crystal & space group & case & method & maximum n-type thermoelectric figure of merit at 900 K (κ$_L$ scaled from 300 K) \\
\hline
PbSe$_4$Sn$_3$ & P2$_1$/m & temperature: 300 & derived from AMSET without the carriers' screening of phonons (r²SCAN's bands fitted to HSE06's, with spin-orbit coupling), and from the phonons' Boltzmann equation (r²SCAN+rVV10) & 2.36 \\